Calculated properties

## trigonal PtP2O6F2 [P-3]
r2SCAN+rVV10 results
largest phonon frequency in the Brillouin zone: 1200 cm-1
maximum ωLO(Γ): 1187 cm-1
average phonon wavenumber: 503 cm-1
θD (from mean phonon frequency): 965 K
maximum phonon gap: 235 cm-1
energy of zero-point lattice vibrations: 93.6 meV/atom

## cubic HfMn4Al [F-43m]
DFT-r2SCAN results
electric field gradient Vzz at Hf: -5.33 ×10²¹ V/m²
Hf quadrupolar asymmetry parameter ηQ: 0.00
magnitude of e²qQ/h at the Hf site: 434 MHz
highest nuclear quadrupole resonance frequency of hafnium: 93.1 MHz
electric field gradient Vzz at Mn: -4.08 ×10²¹ V/m²
Mn quadrupolar asymmetry parameter ηQ: 0.62

## tetragonal PdCu5Au4 [P4/mmm]
DFT-r2SCAN results
volume per atom: 14 Å^3/atom

## Sn2MgO3 [Pmn21], +2% biaxial strain in the (001) plane, other dimensions held
PET-OMAD-S (machine-learned potential) results
strain energy per atom: 3.304 meV/atom
mean biaxial stress (tension positive): 1.291 GPa